First-principles data

* Rb2Zn3GeP4 in C222: the study of doping limits (r²SCAN+rVV10, against HSE06's band edges) n-type dopability limit below the conduction-band minimum (CBM) 0.12 eV, E_pin(p-type) − E_VBM -0.01 eV
* calcite-type InBO3 in R-3c: the study of doping limits (r²SCAN, against HSE06's band edges) n-type dopability limit below the conduction-band minimum (CBM) -0.68 eV
* pyrite-type CdS2: the study of doping limits (r²SCAN+rVV10, against HSE06's band edges) n-type dopability limit below the conduction-band minimum (CBM) 1.19 eV, E_pin(p-type) − E_VBM -0.82 eV, larger of the doping-limit offsets EC − E_lim(n) and E_lim(p) − EV 1.19 eV
* trigonal Te in P3121: the study of doping limits (r²SCAN+rVV10, against HSE06's band edges) n-type dopability limit below the conduction-band minimum (CBM) -0.13 eV, E_pin(p-type) − E_VBM -0.62 eV, lower of the n-type and p-type doping limits -0.62 eV
* Cd5TeSe4 in P3m1: the study of doping limits (r²SCAN+rVV10, against HSE06's band edges) n-type dopability limit below the conduction-band minimum (CBM) -0.65 eV, E_pin(p-type) − E_VBM -0.65 eV
* orthorhombic MgB2C2 in Pnnm: the study of doping limits (r²SCAN, against HSE06's band edges) n-type dopability limit below the conduction-band minimum (CBM) 0.15 eV, E_pin(p-type) − E_VBM 0.11 eV
* orthorhombic TlCdCl3 in Pnma: the study of doping limits (r²SCAN, against HSE06's band edges) n-type dopability limit below the conduction-band minimum (CBM) 1.00 eV, E_pin(p-type) − E_VBM 0.48 eV
* orthorhombic Pr2Zr3O8Cl2 in Pbcn: the study of doping limits (r²SCAN, against HSE06's band edges) n-type dopability limit below the conduction-band minimum (CBM) 0.92 eV